Q: What does r2SCAN+rVV10 give for TiUPN [P4/nmm, tetragonal]?
A: The volume of the unit cell (Z = 2) is 127.5 Å³.

Task: estimate the SCAN result for the Hf-Mn-Ir-Sn compound HfMnIrSn [F-43m, cubic].
Answer: volume of the unit cell 252.8 Å³ and number of formula units Z 4